Simulation summary

compound  space group  system  functional  luminescence band width at 300 K for capture of an electron by the defect with charge -1 [eV]
Cd2B2O5  P-1  interstitial O  r2SCAN with HSE06 band edges  0.73